Calculated properties

crystal, symmetry, system, theory, remark, result
Ni9IrPt2, P4/mmm, -, r2SCAN, -, formation energy from the elements -0.05 eV per atom
AlSb, F-43m, "-3.6% biaxial strain in the (001) plane, other dimensions held", HSE06, -, wavenumber of the lowest-lying optical phonon at the Brillouin zone centre (negative if imaginary) 344.8 cm^-1
andradite (Ca3Fe2Si3O12), -, -, rVV10, -, spin magnetic moment of Fe 3.83 μB
copper manganese arsenide, #129, -, r2SCAN, -, computed minimum direct energy gap 0.82 eV
Fe2MnGa, #225, -, PBE+D3, in its own antiferromagnetic order, magnetic moment 0.00 μB per atom
YPt2Si2, #69, -, r2SCAN, -, density of states at the Fermi level 0.38 per eV per atom
PZT 60/40, #160, -, r2SCAN, -, powder d_eff 8.10 pm/V; largest second-harmonic generation d coefficient for all-parallel polarisations 12.5 pm/V; Miller coefficient 0.068 pm/V
Ni3Pt7, #12, -, r2SCAN, -, magnetic moment 0.49 μB per atom